DFT results

## RhAuCu4 (space group F-43m)
DFT (r2SCAN) results
computed band gap: 0.00 eV

## LaV2Al20 (space group Fd-3m)
DFT (r2SCAN) results
remark: metallic, and in good metals electrons carry most of the heat
bulk over shear modulus: 1.46
longitudinal sound speed: 7.42 km/s
transverse sound speed: 4.44 km/s
mean sound speed: 4.92 km/s
Debye temperature: 575 K
minimum lattice thermal conductivity: 1.4 W/(m K)
lab value: Debye temperature 510 K (calorimetric, approximate value, specific heat)